DFT results

Q: What does GGA-PBEsol give for La3Cu2Sn4 (C2/m)?
A: The volume of the conventional unit cell (18 atoms) is 461.1 Å³.

Q: What does PET-OMat-S (machine-learned potential) give for Ni$_3$Al$_2$ (No. 123)?
A: The unit cell volume is 117.6 Å³ and the number of atoms in the cell is 10.